Calculated properties

We ran HSE06 hybrid DFT on Na3GaH2P2O9 (C2/m) and found that its calculated Eg is 6.1 eV.

We ran BEEF-vdW on RhIr2V (P4/mmm) (biaxial ε∥ = +2%, (110) plane) and found that its lowest optical phonon frequency at Γ (imaginary shown as negative) is 82.88 cm⁻¹.

We ran r2SCAN meta-GGA on Ga4AgCa5 (P4/mmm) and found that its Ag-site Vzz is -0.82 ×10²¹ V/m² and its EFG asymmetry parameter η at the Ag site is 0.00.

We ran rSCAN on Mg2CdO3 (P-3m1) and found that its formation enthalpy is -2.3 eV per atom.